Simulation summary

Crystal, Symmetry, Theory, Total magnetic moment per formula unit [μB]
Cr2Ti2O7, "C2/m, #12", r²SCAN, 0.00
Bi2S5, P1, r2SCAN+rVV10, 0.00